First-principles data

Compound	Symmetry	Functional	Mean distance from Pb to its 15 nearest neighbours [Å]
Co2SnPb3	Fmm2	r2SCAN	3.253